Computed values

* hexagonal La2O2S in P-3m1: GGA-PBEsol conventional cell volume (Z = 1) 95.96 Å³
* Hf5Si3N in P6_3/mcm: r²SCAN conventional cell volume (Z = 2) 291.1 Å³
* Ba2YCu2CoO7 in Ima2: r²SCAN cell volume V 722.3 Å³, number of atoms in the cell 52
* Y12Si5S28 in P1: r²SCAN conventional cell volume 951.7 Å³, number of atoms in the cell 45, volume per atom 21.15 Å³